Calculated properties

| Compound | Space group | System | measured | Method | Remark | Result |
|---|---|---|---|---|---|---|
| Bi2Ge3O9 | P63/m | - | - | vdW-DF2 | - | calculated smallest direct gap 2.70 eV |
| Zn4CdS3Te2 | #160 | +0.75% biaxial strain in the (11-20) plane | - | PET-OMAD-S (machine-learned potential) | without LO-TO splitting | top zone-centre optical mode 321 cm^-1 |
| VZrHfN3 | #187 | - | - | DFT-PBEsol | - | second-order elastic constant C33 552.2 GPa; second-order elastic constant C44 100.2 GPa; Hill-averaged Poisson ratio 0.289; isotropic aggregate VP 6.968 km s⁻¹; vt (polycrystal) 3.793 km s⁻¹; elastic-constant Debye temperature TD 574.7 K |
| YbPuB2O6 | #148 | - | - | DFT-HSE06 | - | calculated smallest direct gap 1.40 eV |
| ZnTa3 | #223 | - | - | DFT-PBEsol | - | D(E) averaged from about 0.4 eV below to about 0.4 eV above EF 1.214 states/eV per atom |
| 1T-VSeS | - | - | - | r2SCAN+rVV10 | - | Re(ε) at 633 nm 4.8; imaginary part of the dielectric function at 633 nm 16 |
| TaBiO4 | #52 | on the r2SCAN structure | TaBiO4 (phase not stated): band gap = 2.7 eV | LC-ωPBE | - | calculated VBM–CBM gap 9.58 eV |
| InMgYCl6 | #163 | - | - | r2SCAN+rVV10 | - | Cl quadrupolar coupling magnitude 9.05 MHz; highest ν_NQR(Cl) 4.55 MHz |
| CaTe2 | Pa-3 | Br on Te's site | - | r2SCAN+rVV10 with HSE06 band edges | - | number of unpaired electrons (q = +1) 0.00; number of unpaired electrons (q = 0) 1; number of unpaired electrons (q = -1) 0.00 |
| C2H7N3O3 | #33 | - | - | r2SCAN+rVV10 | - | bulk modulus 26 GPa |
| Ca2MgCu4Si3 | P-4m2 | - | - | DFT-r2SCAN | - | calculated VBM–CBM gap 0.00 eV |
| HgNaKBr4 | #11 | - | - | r2SCAN+rVV10 | - | atomic volume 31.7 Å^3/atom |